Calculated properties

Ca2MnNi3Ge4 (space group P-4m2) by DFT (r2SCAN) → elastic constant C11 155 GPa, elastic constant C12 46.0 GPa, elastic constant C13 78.8 GPa, elastic constant C33 152 GPa, elastic constant C44 54.5 GPa, elastic constant C66 40.3 GPa
Sc3Pt2 (space group I4/mmm) by r2SCAN+rVV10 → unscreened plasma frequency along a 5.54 eV, ω_p (E ∥ b) 5.54 eV, ω_p (E ∥ c) 3.86 eV, ħω_p (largest principal component) 5.54 eV
Pd6CuAg2 (space group C2/m) by DFT (r2SCAN) → PDOS(E_F) of palladium 4d orbitals per eV per atom of Pd 1.25, PDOS(E_F) of copper 3d orbitals per eV per atom of Cu 0.26, PDOS(E_F) of silver 4d orbitals per eV per atom of Ag 0.087
MnRh2Cu (space group P4/mmm) by r2SCAN with spin–orbit coupling → orbital magnetic moment of copper with spins along the a axis 0.005 μB
Cs4GeTe6 (space group P21/c) by r2SCAN+rVV10 shifted to the HSE06 gap → refractive index (589 nm, nearly ⊥ bc plane) 2.76, refractive index at 589 nm for light polarized along b 3.15, 589 nm refractive index for polarization 5° off the c-axis 3.49
K3EuSb2O6 (space group P-3m1) by r2SCAN shifted to the HSE06 gap → optical absorption edge at 1 μm⁻¹ (direct transitions only) 3.01 eV, calculated onset–gap separation (E_onset − E_gap) 0.29 eV, optical absorption edge at 10 μm⁻¹ (direct transitions only) 3.07 eV, direct contribution to the absorption coefficient at 589 nm 0.00 per μm, theoretical maximum power conversion efficiency of a 0.5 μm thick solar cell from direct absorption 3.5 %
Hf2Ni2Cu (space group Immm) by DFT (r2SCAN) → elastic constant C11 227 GPa, elastic constant C12 145 GPa, elastic constant C13 137 GPa, elastic constant C22 247 GPa, elastic constant C23 105 GPa, elastic constant C33 250 GPa
Sc2AlB6 (space group P6/mmm) by DFT (r2SCAN) → size of the Al NMR quadrupolar coupling C_Q 3.32 MHz, max. NQR freq. (Al) 0.997 MHz, principal component of the electric field gradient at the boron site 0.87 ×10²¹ V/m², electric field gradient asymmetry η at the boron nucleus 0.57, size of the B NMR quadrupolar coupling C_Q 0.849 MHz, max. NQR freq. (B) 0.447 MHz
KNa2Hg3SbP (space group R3m) by PET-OMAD-S (machine-learned potential) (remark: doubtful: it relaxed to a cell whose proportions differ from the given one's by over 8%) → ΔE_f -0.11 eV atom⁻¹
WNi2Pt2 (space group C2/m) by WC → mean density of states in a window of roughly ±0.4 eV centred on E_F 0.887 states/eV per atom
CsCaSb (space group P4/nmm) by r2SCAN+rVV10 → energy spacing of the two uppermost valence bands 0.00 eV
CsPd9Ag6S2 (space group P-3) by DFT (r2SCAN) → density ρ 8.63 g cm⁻³, formation energy ΔE_cp relative to the most competing phases 87 meV/atom, cohesive energy (E_coh) 3.56 eV atom⁻¹, total DOS at the Fermi energy 0.78 per eV per atom